Simulation summary

InGaN₂ (space group R3m)
functional: DFT (LDA)
unit-cell volume (hexagonal axes): 158.6 Å³
number of formula units Z: 3
volume per atom: 13.22 Å³